CuWO3F2 (#11)
functional: r2SCAN meta-GGA
shortest O–neighbor distance in the first coordination shell: 1.762 Å
longest O–X distance (X = first-shell neighbor): 1.905 Å